First-principles data

compound, space group, theory, result
ordered Cd0.5Hg0.5S0.5Te0.5, P4/mmm, DFT-PBE, unit cell volume (4 atoms) 101.1 Å³
ordered Zr0.25Ti0.75Si2, C222, DFT-PBEsol, cell volume V (24 atoms) 347.0 Å³
IrV, I4_1/amd, r2SCAN+rVV10, cell volume (8 atoms) 109.4 Å³
Bi14O20(SO4), Cm, DFT (r2SCAN), unit cell volume 1311 Å³; number of formula units Z 2
rock-salt SrO, Fm-3m, optB88-vdW, volume of the conventional unit cell 138.9 Å³; number of formula units Z 4
AsGa5P4, Cm, DFT-PBEsol, conventional cell volume 411.8 Å³; number of formula units Z 2
Ti5Pd, Cmmm, hybrid DFT (HSE06), cell volume V 197.2 Å³; number of formula units Z 2; volume per atom 16.43 Å³
CuAu-ordered In0.5Ga0.5Sb, -, PET-OMAD-S (machine-learned potential), cell volume V (4 atoms) 126.0 Å³
Zr5Cr, P4/mmm, DFT (r2SCAN), cell volume V 130.1 Å³; number of atoms in the cell 6; volume per atom 21.68 Å³
Ni5Ta, Cmmm, r2SCAN+rVV10, cell volume V (Z = 2) 136.4 Å³; volume per atom 11.37 Å³
Ga3O6Sc, Cm, DFT-PBE, cell volume V 232.1 Å³; number of atoms in the cell 20
Al3As4In, P-43m, DFT (LDA), cell volume 188.1 Å³; number of formula units Z 1
B3CrO6, P6_3/m, r2SCAN+U, cell volume V (20 atoms) 219.6 Å³
Ba2CdAl2O6, C2/m, BEEF-vdW, volume of the conventional unit cell (22 atoms) 362.4 Å³
B2InN7Sc4, Cm, SevenNet-0 (machine-learned potential), conventional cell volume 337.6 Å³; number of atoms in the cell 28
SrAl2TiO6, R-3, rigid-ion Morse (force field), volume of the unit cell (hexagonal axes) 382.4 Å³; number of atoms in the cell 30; volume per atom 12.75 Å³